Formula, Symmetry, Method, Result
Co2Cu2Ag3Al, P4mm, MACE-MPA-0 (machine-learned potential), unit-cell volume 112.9 Å³; number of atoms in the cell 8
Tl2Sc4O, I4/mmm, r2SCAN, unit-cell volume (Z = 2) 284.8 Å³; volume per atom 20.34 Å³
ZrSiO4, Imm2, rigid-ion Morse (force field), unit-cell volume 603.5 Å³; number of formula units Z 4
zinc-blende InAs, -, LDA, unit-cell volume (Z = 4) 222.8 Å³
face-centered cubic Co, -, r2SCAN, unit-cell volume (4 atoms) 43.33 Å³
Al4AsPSb2, P-42m, PET-MAD-S 1.6 (machine-learned potential), unit-cell volume (8 atoms) 203.3 Å³
Lu2O3, Ia-3, "r2SCAN, at 300 K with vibrations", unit-cell volume 1122 Å³; number of formula units Z 16
Cu7Ag, Pmmm, r2SCAN, unit-cell volume 97.76 Å³; number of atoms in the cell 8; volume per atom 12.22 Å³
BaPdHgIn, R3m, r2SCAN+SOC, "unit-cell volume (hexagonal axes, Z = 3) 346.1 Å³"
ScAlInTe4, Imma, r2SCAN, unit-cell volume (Z = 4) 879.6 Å³
CsCl-type YMg, -, MACE-MPA-0 (machine-learned potential), unit-cell volume (2 atoms) 55.18 Å³; volume per atom 27.59 Å³
Pd2OsReTi4, P4/mmm, PBE, unit-cell volume 246.9 Å³; number of formula units Z 2
LuLaSb2, R-3m, r2SCAN+rVV10, "unit-cell volume (hexagonal axes, 12 atoms) 373.1 Å³"
GaLa3Br3, Pm-3m, PBE, unit-cell volume 232.4 Å³; number of formula units Z 1; volume per atom 33.20 Å³
PbSb2Te4, R-3m, rev-vdW-DF2, unit-cell volume (hexagonal axes) 698.9 Å³; number of atoms in the cell 21
OsCaCs2H6, Fm-3m, r2SCAN, unit-cell volume 607.6 Å³; number of formula units Z 4
SrNiO2, Cmcm, r2SCAN, unit-cell volume (Z = 4) 220.8 Å³
RhV, P2/m, HSE06, unit-cell volume 79.20 Å³; number of atoms in the cell 6; volume per atom 13.20 Å³
CaLi2Ge, Pnnm, HSE06, unit-cell volume 343.2 Å³; number of formula units Z 4
HgS, P3m1, r2SCAN, unit-cell volume (Z = 14) 729.5 Å³
Hg3CdSe2Te2, Pm, PET-OMAD-S (machine-learned potential), unit-cell volume 252.4 Å³; number of formula units Z 1
AlInZr4, P-6m2, SOGGA11, unit-cell volume (6 atoms) 132.7 Å³; volume per atom 22.11 Å³
Nb3Se2, R-3m, r2SCAN, unit-cell volume (hexagonal axes) 282.3 Å³; number of atoms in the cell 15
AgK2Rb3Sb2, R-3m, r2SCAN, unit-cell volume (hexagonal axes) 943.8 Å³; number of formula units Z 3
ThCaN2, I41/amd, r2SCAN, unit-cell volume (16 atoms) 267.8 Å³
RuCaBaSi, P4/nmm, r2SCAN+rVV10, unit-cell volume (Z = 2) 238.2 Å³; volume per atom 29.78 Å³
PtCuAgO4, Imma, r2SCAN+U, unit-cell volume (28 atoms) 341.0 Å³
ZnMg3S4, P-43m, MACE-MPA-0 (machine-learned potential), unit-cell volume 179.5 Å³; number of atoms in the cell 8; volume per atom 22.44 Å³
Tl2La3, Immm, r2SCAN, unit-cell volume 331.9 Å³; number of formula units Z 2
cubic Ti2C, -, r2SCAN, unit-cell volume (Z = 16) 642.3 Å³
Lu2Si2O7, C2/m, HSE06, unit-cell volume 277.6 Å³; number of atoms in the cell 22
In2AgAu2Ni3, Amm2, PET-OMat-S (machine-learned potential), unit-cell volume (16 atoms) 256.4 Å³